At the r2SCAN+rVV10 level, L12 LuAl3 in Pm-3m, #221 shows a magnetic moment per formula unit of 0.00 μB.